DFT results

- MgRh2Al in P4/mmm: r²SCAN L* 78, a* value 1, CIE 1976 b* coordinate 2, C* 3
- BaRhIn in Pnma: r²SCAN L* 80, a* value 2, CIE 1976 b* coordinate 2, C* 3
- Cu2AgAu in Cm: r²SCAN L* 85, a* value 3, CIE 1976 b* coordinate 10, C* 10
- Ti5Ga2C3 in R-3m: r²SCAN L* 76, a* value 3, CIE 1976 b* coordinate 2, C* 3
- Sc2Pt2Ge3 in Cmcm: r²SCAN L* 75, a* value 2, CIE 1976 b* coordinate 0.00, C* 2
- Ti4Nb3Mo4 in C2/m: r²SCAN L* 80, a* value 2, CIE 1976 b* coordinate 3, C* 3
- Ca3Zn2Bi4 in C2/m: r2SCAN+rVV10 L* 75, a* value -1, CIE 1976 b* coordinate -3, C* 3
- V2Ni5Rh2 in P-1: r²SCAN L* 87, a* value 0.00, CIE 1976 b* coordinate 0.00, C* 1
- Ca2CuBe2P3 in P6_3/mmc: r²SCAN L* 68, a* value -1, CIE 1976 b* coordinate 0.00, C* 1
- Sr5Cu2Zn5 in C2/m: r²SCAN L* 85, a* value 1, CIE 1976 b* coordinate 10, C* 10
- NbMoRhPt in Pmmm: r²SCAN L* 84, a* value -2, CIE 1976 b* coordinate 2, C* 3
- Mg2Pd2Sn in P4/mbm: r²SCAN L* 88, a* value 0.00, CIE 1976 b* coordinate 5, C* 5